Calculated properties

## CaB2TeO6 [Pna2_1]
r2SCAN results
unit cell volume: 492.0 Å³
number of atoms in the cell: 40

## RbTi2OSe2 [P4/mmm]
r2SCAN results
unit cell volume: 128.1 Å³
number of formula units Z: 1

## Ca2SiS4 [Fd-3m]
r2SCAN results
unit cell volume: 1258 Å³
number of atoms in the cell: 56
volume per atom: 22.47 Å³

## D022 NbPd3 [I4/mmm]
r²SCAN+D3(BJ) results
unit cell volume (Z = 2): 120.2 Å³

## Ba4AgSc2O7Br2 [I4mm]
r²SCAN+rVV10 results
unit cell volume: 588.5 Å³
number of atoms in the cell: 32

## K3Na2F5 (potassium sodium fluoride) [I4/mmm]
r2SCAN results
unit cell volume: 330.6 Å³
number of formula units Z: 2
volume per atom: 16.53 Å³

## YPd2Ge2 (yttrium palladium germanide) [I4/mmm]
PET-MAD-S 1.6 (machine-learned potential) results
unit cell volume: 181.2 Å³
number of formula units Z: 2

## Rh-Cd-In compound Rh2CdIn [P4/mmm]
SCAN+rVV10 results
unit cell volume: 64.18 Å³
number of formula units Z: 1